With SCAN, we obtain for Co2InGe2 (P-3m1, trigonal) a cell volume V (5 atoms) of 74.12 Å³.